r²SCAN gives Li3TeS3Br [R3m] a hole eff. mass (ab plane) of 2.9 m_e and a mh* (∥ c) of 0.52 m_e.
r²SCAN gives orthorhombic ZrTa2C [Cmmm, orthorhombic] (biaxial ε∥ = -1%, (001) plane) a lattice parameter a of 4.786 Å, a b-axis length of 8.642 Å, a cell length c of 3.100 Å, a ρ of 12.04 g/cm^3, a ⟨dNN⟩ of 2.204 Å and a min. C–1NN distance of 2.141 Å.
r²SCAN predicts that monoclinic La2TmInO6 [P21/c, monoclinic] has a valence-band separation Ev1 − Ev2 of 0.00 eV.
HSE06+SOC gives hole transport in hexagonal CaCdSn [P-62m, hexagonal] a thermoelectric power (TEP) at 300 K with doping of 1e+18 per cubic centimetre of -78 μV K⁻¹, a thermoelectric power (TEP) at 300 K with doping of 1e+19 per cubic centimetre of -77 μV K⁻¹, a thermoelectric power (TEP) at 300 K with doping of 1e+20 per cubic centimetre of -54 μV K⁻¹ and a thermoelectric power (TEP) at 300 K with doping of 1e+21 per cubic centimetre of 18 μV K⁻¹.
r2SCAN+rVV10 gives tetragonal Tl2GeIBr3 [I4mm, tetragonal] an enthalpy of formation of -0.70 eV atom⁻¹.
GGA-PBEsol gives tetragonal Au2CaSiTe4 [I-42m, tetragonal] a lowest zone-center optical phonon frequency (negative if imaginary) of -31.52 cm^-1.
r²SCAN predicts that trigonal Ba3SrPt2O9 [P-3m1, trigonal] has a bulk modulus of 119 GPa.
HSE predicts that a (100)-oriented surface of triclinic Bi4O7 [P-1, triclinic] (half a plane of Bi2O2 termination above 3 O, from the bulk band edges) has an E_vac − E_CBM of 4.49 eV.
r²SCAN gives tetragonal PtHg [P4/mmm, tetragonal] an enthalpy of formation of -0.01 eV atom⁻¹.
r²SCAN gives the (110) surface of CrB-type CaSi [Cmcm] (ending in Ca over Si) a surface energy γ of 1.10 J/m^2.
r²SCAN predicts that cubic ScAuZnAl [F-43m, cubic] has an atomic volume of 16.8 Å3/atom.
r2SCAN+SOC gives free carriers (electrons) in orthorhombic Sb2S3 a thermoelectric power (TEP) at 900 K with doping of 1e+18 per cubic centimetre of -646 μV K⁻¹, a thermoelectric power (TEP) at 900 K with doping of 1e+19 per cubic centimetre of -448 μV K⁻¹, a thermoelectric power (TEP) at 900 K with doping of 1e+20 per cubic centimetre of -252 μV K⁻¹ and a thermoelectric power (TEP) at 900 K with doping of 1e+21 per cubic centimetre of -77 μV K⁻¹.
r2SCAN+rVV10 gives β-W (100) grown on trigonal CaSb2O6 (10-12) (remark: this method failed a lab check: work of separation) a W_sep of 3.43 J/m^2.
r2SCAN+rVV10 predicts that Pm-3m MgAu(100) on P4/nmm PbBrF(001) has a shortest interatomic distance across the interface of 2.59 Å and an interface dipole potential of -0.979 eV.
HSE gives tetragonal HgBeTe2 [I-42d, tetragonal] a calculated electronic band gap of 1.89 eV.
r²SCAN predicts that orthorhombic Yb2BeSi3 [Fmmm, orthorhombic] has a resistivity × MFP, worst axis of 23.3 ×10⁻¹⁶ Ω m².
PET-OMat-S (machine-learned potential) predicts that K2Al2SeS3 [P1] has a Hill shear modulus of 8.26 GPa, a Young's modulus (Voigt–Reuss–Hill average) of 20.92 GPa, a highest zone-center phonon frequency of the computed cell of 493.5 cm^-1, an alloy formation enthalpy from the C2/c parent compounds KAlS2 and KAlSe2 of 1.460 meV per atom, a polycrystalline Poisson's ratio ν (Hill average) of 0.267 and a longitudinal sound velocity vl (polycrystalline) of 3.428 km s⁻¹.
r²SCAN gives orthorhombic Nb2SbO7F [Cmmm, orthorhombic] (biaxial ε∥ = -3%, (001) plane) an electron effective mass m* of 0.74 m_e.
r²SCAN predicts that monoclinic Cu4Au3Ga2 [C2/m, monoclinic] has an electron occupation of the 3d subshell per copper atom of 9.8, a Cu 3d-band center vs. EF (occupied states) of -3.07 eV, an electron occupation of the 5d subshell per gold atom of 9.7, an Au 5d-band center vs. EF (occupied states) of -5.14 eV, an electron occupation of the 4s subshell per gallium atom of 1.4 and a Ga 4s-band center vs. EF (occupied states) of -7.01 eV.
r²SCAN predicts that tetragonal MnPtAuZn [P4mm, tetragonal] has a Mn-site Vzz of -0.95 ×10²¹ V/m², an asymmetry parameter of the electric field gradient at Mn of 0.00, a Mn quadrupolar coupling magnitude of 7.57 MHz, a highest nuclear quadrupole resonance frequency of manganese of 2.27 MHz, a Zn-site Vzz of -1.24 ×10²¹ V/m² and an asymmetry parameter of the electric field gradient at Zn of 0.00.
r²SCAN predicts that NbAuZn2 [P4/mmm] has a L* value of 77, a colour parameter a* of 4, a CIELAB b* of 0.00 and a CIELAB chroma C* of 4.
r2SCAN+rVV10 predicts that triclinic HgC3NH4Cl2 [P-1, triclinic] has a N-site Vzz of -8.09 ×10²¹ V/m², an asymmetry parameter of the electric field gradient at N of 0.44, a N quadrupolar coupling magnitude of 4.00 MHz and a highest nuclear quadrupole resonance frequency of nitrogen of 3.44 MHz.
r2SCAN+U gives rhombohedral TlBe2CrF8 [R-3, rhombohedral] an effective electron mass in the c direction of 26 m_e.
r2SCAN+U+rVV10 predicts that Cs2CuMnCl6 [P4/nmm] has a 298 K rms displacement ⟨u_c²⟩^(1/2) of cesium atoms of 0.138 Å, an rms thermal displacement of Cs atoms normal to the c axis at 298 K of 0.127 Å, a 298 K rms displacement ⟨u_c²⟩^(1/2) of copper atoms of 0.183 Å, an rms thermal displacement of Cu atoms normal to the c axis at 298 K of 0.095 Å, a 298 K rms displacement ⟨u_c²⟩^(1/2) of manganese atoms of 0.106 Å and an rms thermal displacement of Mn atoms normal to the c axis at 298 K of 0.114 Å.